First-principles data

At the a learned potential, on slabs that it relaxed and DFT didn't level, iridium (space group C2/m) shows an area-weighted surface energy of the Wulff shape (MLIP-relaxed slabs, no DFT relaxation) of 2.52 J m-2, a percentage area of the dominant form in the equilibrium habit, from slabs optimised with a machine-learned interatomic potential and not DFT of 39 %, a flatness of the equilibrium crystal shape from slabs relaxed with a machine-learning potential rather than DFT of 1.64, an elongation of the Wulff construction from slabs optimized with a machine learning interatomic potential but not with DFT of 1.01 and a Wulff shape sphericity (MLIP-relaxed slabs, no DFT relaxation) of 0.86.
According to a learned potential, on slabs that it relaxed and DFT didn't, alpha-AlCaBaF7 has an area-weighted surface energy of the Wulff shape (MLIP-relaxed slabs, no DFT relaxation) of 0.53 J m-2, a percentage area of the dominant form in the equilibrium habit, from slabs optimised with a machine-learned interatomic potential and not DFT of 39 %, a flatness of the equilibrium crystal shape from slabs relaxed with a machine-learning potential rather than DFT of 1.31, an elongation of the Wulff construction from slabs optimized with a machine learning interatomic potential but not with DFT of 1.02 and a Wulff shape sphericity (MLIP-relaxed slabs, no DFT relaxation) of 0.884.